DFT results

Compound & Symmetry & System & Method & Unpaired electron number in the q = +2 state & Unpaired electron number in the q = +1 state & Unpaired electron number in the q = 0 state & Unpaired electron number in the q = -1 state \\
\hline
Lu2WO6 & P212121 & Nb on W's site & r2SCAN with HSE06 band edges & 1 & 0.00 & 1 & 0.00 \\